Calculated properties

intermetallic Pd₄PtAg₃ (C2/m) by r2SCAN -> mean atoms-in-molecules (AIM) charge on Pd -0.05 e, mean atoms-in-molecules (AIM) charge on Pt -0.33 e, mean atoms-in-molecules (AIM) charge on Ag 0.18 e
YPd₃S₄ (yttrium palladium sulfide) (Pm3̄n) by r2SCAN -> mean atoms-in-molecules (AIM) charge on Y 2.07 e, mean atoms-in-molecules (AIM) charge on Pd 0.30 e, mean atoms-in-molecules (AIM) charge on S -0.74 e
Ca₄Al₅Ge₆ (calcium aluminum germanide) (Cmc2₁) by r2SCAN -> mean atoms-in-molecules (AIM) charge on Ca 1.37 e, mean atoms-in-molecules (AIM) charge on Al 1.45 e, mean atoms-in-molecules (AIM) charge on Ge -2.12 e
La₂O₂Se₃Sn (Pnma) by r2SCAN -> mean atoms-in-molecules (AIM) charge on La 2.07 e, mean atoms-in-molecules (AIM) charge on Sn 1.30 e, mean atoms-in-molecules (AIM) charge on O -1.35 e, mean atoms-in-molecules (AIM) charge on Se -0.91 e
LaRuAl4Si2 (P4/mmm) by r2SCAN -> mean atoms-in-molecules (AIM) charge on La 1.44 e, mean atoms-in-molecules (AIM) charge on Ru -4.50 e, mean atoms-in-molecules (AIM) charge on Al 1.70 e, mean atoms-in-molecules (AIM) charge on Si -1.88 e
Tl4Ce3MnSe8 (R-3m) by r²SCAN+rVV10 -> mean atoms-in-molecules (AIM) charge on Tl 0.56 e, mean atoms-in-molecules (AIM) charge on Ce 1.82 e, mean atoms-in-molecules (AIM) charge on Mn 1.20 e, mean atoms-in-molecules (AIM) charge on Se -1.11 e
intermetallic La₃Y₂Ag₃ (Immm) by r2SCAN -> mean atoms-in-molecules (AIM) charge on La 1.16 e, mean atoms-in-molecules (AIM) charge on Y 0.63 e, mean atoms-in-molecules (AIM) charge on Ag -1.51 e
Y6Mg5Bi (Immm) by r2SCAN -> mean atoms-in-molecules (AIM) charge on Y 1.05 e, mean atoms-in-molecules (AIM) charge on Mg -0.83 e, mean atoms-in-molecules (AIM) charge on Bi -2.13 e
YNbC₂ (yttrium niobium carbide) (Pnma) by r2SCAN -> mean atoms-in-molecules (AIM) charge on Y 1.85 e, mean atoms-in-molecules (AIM) charge on Nb 1.80 e, mean atoms-in-molecules (AIM) charge on C -1.83 e
Ba2Au2In3 (C2/m) by r2SCAN -> mean atoms-in-molecules (AIM) charge on Ba 1.20 e, mean atoms-in-molecules (AIM) charge on Au -1.13 e, mean atoms-in-molecules (AIM) charge on In -0.05 e
Sc2RhPt (P4/mmm) by r2SCAN -> mean atoms-in-molecules (AIM) charge on Sc 1.63 e, mean atoms-in-molecules (AIM) charge on Rh -1.57 e, mean atoms-in-molecules (AIM) charge on Pt -1.69 e
intermetallic Y₅Rh₂Ir (Pbam) by r2SCAN -> mean atoms-in-molecules (AIM) charge on Y 1.50 e, mean atoms-in-molecules (AIM) charge on Rh -2.35 e, mean atoms-in-molecules (AIM) charge on Ir -2.82 e
ScRuH (scandium ruthenium hydride) (Pmma) by r2SCAN -> mean atoms-in-molecules (AIM) charge on Sc 1.60 e, mean atoms-in-molecules (AIM) charge on Ru -1.14 e, mean atoms-in-molecules (AIM) charge on H -0.46 e
KPb2OsO6 (P21/c) by r2SCAN -> mean atoms-in-molecules (AIM) charge on K 0.85 e, mean atoms-in-molecules (AIM) charge on Pb 1.48 e, mean atoms-in-molecules (AIM) charge on Os 2.67 e, mean atoms-in-molecules (AIM) charge on O -1.08 e
intermetallic Y₃Rh (Cmcm) by r2SCAN -> mean atoms-in-molecules (AIM) charge on Y 0.94 e, mean atoms-in-molecules (AIM) charge on Rh -2.82 e
Co₃Li₄NiO₁₆P₄ (Pm) by r²SCAN+U -> mean atoms-in-molecules (AIM) charge on Li 0.91 e, mean atoms-in-molecules (AIM) charge on Ni 1.42 e, mean atoms-in-molecules (AIM) charge on Co 1.48 e, mean atoms-in-molecules (AIM) charge on P 3.86 e, mean atoms-in-molecules (AIM) charge on O -1.56 e
Au₃InSb₂ (gold indium antimonide) (I4/mmm) by r2SCAN -> mean atoms-in-molecules (AIM) charge on Au -0.62 e, mean atoms-in-molecules (AIM) charge on In 0.79 e, mean atoms-in-molecules (AIM) charge on Sb 0.53 e
C₁₄H₈Mn₂N₂O₁₀ (P2₁/c) by r²SCAN+rVV10 -> mean atoms-in-molecules (AIM) charge on N -1.35 e, mean atoms-in-molecules (AIM) charge on H 0.37 e, mean atoms-in-molecules (AIM) charge on Mn 1.59 e, mean atoms-in-molecules (AIM) charge on C 0.67 e, mean atoms-in-molecules (AIM) charge on O -1.28 e
MgV2O5 (Cmcm) by r²SCAN+U -> mean atoms-in-molecules (AIM) charge on Mg 1.77 e, mean atoms-in-molecules (AIM) charge on V 2.13 e, mean atoms-in-molecules (AIM) charge on O -1.20 e
ScOBr (Pmmn) by r²SCAN+rVV10 -> mean atoms-in-molecules (AIM) charge on Sc 2.04 e, mean atoms-in-molecules (AIM) charge on O -1.37 e, mean atoms-in-molecules (AIM) charge on Br -0.67 e
Mo₃B₂ (molybdenum boride) (Immm) by r2SCAN -> mean atoms-in-molecules (AIM) charge on Mo 0.57 e, mean atoms-in-molecules (AIM) charge on B -0.86 e
CuFeO₅RaY (P4mm) by r²SCAN+U -> mean atoms-in-molecules (AIM) charge on Ra 1.61 e, mean atoms-in-molecules (AIM) charge on Y 2.25 e, mean atoms-in-molecules (AIM) charge on Cu 1.08 e, mean atoms-in-molecules (AIM) charge on Fe 1.79 e, mean atoms-in-molecules (AIM) charge on O -1.35 e
intermetallic WMoRh₄ (C2/m) by r2SCAN -> mean atoms-in-molecules (AIM) charge on W 0.92 e, mean atoms-in-molecules (AIM) charge on Mo 0.85 e, mean atoms-in-molecules (AIM) charge on Rh -0.44 e
Y4CAsS2 (I4/mmm) by r2SCAN -> mean atoms-in-molecules (AIM) charge on Y 1.82 e, mean atoms-in-molecules (AIM) charge on C -2.24 e, mean atoms-in-molecules (AIM) charge on As -1.86 e, mean atoms-in-molecules (AIM) charge on S -1.59 e
YIn₃Se₆ (yttrium indium selenide) (P2₁/m) by r²SCAN+rVV10 -> mean atoms-in-molecules (AIM) charge on Y 1.94 e, mean atoms-in-molecules (AIM) charge on In 1.24 e, mean atoms-in-molecules (AIM) charge on Se -0.95 e
Mg2Ni7P4 (Pmn21) by r2SCAN -> mean atoms-in-molecules (AIM) charge on Mg 1.67 e, mean atoms-in-molecules (AIM) charge on Ni -0.05 e, mean atoms-in-molecules (AIM) charge on P -0.74 e
Sr₂Au₆ZnGe (strontium gold zinc germanide) (C2/m) by r2SCAN -> mean atoms-in-molecules (AIM) charge on Sr 1.50 e, mean atoms-in-molecules (AIM) charge on Au -0.62 e, mean atoms-in-molecules (AIM) charge on Zn 0.45 e, mean atoms-in-molecules (AIM) charge on Ge 0.25 e
O₅PoSrZn (C2/c) by r2SCAN -> mean atoms-in-molecules (AIM) charge on Sr 1.67 e, mean atoms-in-molecules (AIM) charge on Zn 1.35 e, mean atoms-in-molecules (AIM) charge on Po 3.01 e, mean atoms-in-molecules (AIM) charge on O -1.21 e
intermetallic TaCoIr (C2/m) by r2SCAN -> mean atoms-in-molecules (AIM) charge on Ta 1.51 e, mean atoms-in-molecules (AIM) charge on Co -0.03 e, mean atoms-in-molecules (AIM) charge on Ir -1.48 e
CaPdO3 (P6322) by r2SCAN -> mean atoms-in-molecules (AIM) charge on Ca 1.63 e, mean atoms-in-molecules (AIM) charge on Pd 1.42 e, mean atoms-in-molecules (AIM) charge on O -1.02 e
intermetallic CaPd₄InSn₂ (R3̄m) by r2SCAN -> mean atoms-in-molecules (AIM) charge on Ca 1.36 e, mean atoms-in-molecules (AIM) charge on Pd -0.66 e, mean atoms-in-molecules (AIM) charge on In 0.74 e, mean atoms-in-molecules (AIM) charge on Sn 0.28 e
Cs₂In₂O₁₆Te₆ (P1̄) by r2SCAN -> mean atoms-in-molecules (AIM) charge on Cs 0.91 e, mean atoms-in-molecules (AIM) charge on In 2.05 e, mean atoms-in-molecules (AIM) charge on Te 2.32 e, mean atoms-in-molecules (AIM) charge on O -1.24 e